DFT results

When the (111) surface plane of ScLiCs2F6 [Fm-3m] is calculated with r2SCAN meta-GGA, the γ_surf is 0.20 J/m^2.

When LaCoZnGa2 [I-4m2] is calculated with optB88-vdW, the net magnetic moment μ is 0.24 μB per atom.